DFT results

- In3Zr3TiS8 (No. 166): r2SCAN conventional cell volume (hexagonal axes, Z = 3) 1048 Å³, volume per atom 23.28 Å³
- FeB (No. 141): PBE conventional cell volume (16 atoms) 128.2 Å³, volume per atom 8.010 Å³
- LaGaSi (No. 47): r2SCAN+SOC conventional cell volume 135.0 Å³, number of formula units Z 2, volume per atom 22.50 Å³
- ScMn6Sn6 (No. 191): SevenNet-0 (machine-learned potential) conventional cell volume 227.5 Å³, number of formula units Z 1, volume per atom 17.50 Å³
- Sc7HfO4N4 (No. 65): r2SCAN conventional cell volume 358.4 Å³, number of formula units Z 2, volume per atom 11.20 Å³
- Ca7CuPt2O12 (C2): r2SCAN conventional cell volume 552.2 Å³, number of formula units Z 2
- AcHg2O (No. 129): r2SCAN conventional cell volume 191.4 Å³, number of atoms in the cell 8, volume per atom 23.92 Å³
- blythite (Mn5Si3O12): vdW-DF-cx conventional cell volume (Z = 8) 1637 Å³, volume per atom 10.23 Å³
- Fe3CuPtNi7 (No. 47): r2SCAN conventional cell volume (12 atoms) 137.0 Å³, volume per atom 11.42 Å³
- Heusler Ni2MnSb (No. 225): PET-OMat-S (machine-learned potential) conventional cell volume 221.6 Å³, number of formula units Z 4
- NaTaW2MoO12 (No. 15): HSE06 conventional cell volume 1099 Å³, number of atoms in the cell 68, volume per atom 16.16 Å³
- Cs3VO2S2 (No. 44): r2SCAN (remark: doubtful: it relaxed to a cell whose proportions differ from the given one's by over 8%) conventional cell volume 511.1 Å³, number of atoms in the cell 16